When Co2P5O16 in P2/c is calculated with r²SCAN+U, the mean electron effective mass is 20.00 m_e.

We ran r2SCAN meta-GGA on Al2 Ca5 P6 in Pbam, #55 and found that its mean electron effective mass is 0.47 m_e.

When S4 Sn1 Ti1 in I-4, #82 is calculated with GLLB-SC, the mean electron effective mass is 0.65 m_e.

When Cs2 Li14 O14 Pb3 in Immm, #71 is calculated with r2SCAN meta-GGA, the mean electron effective mass is 0.62 m_e.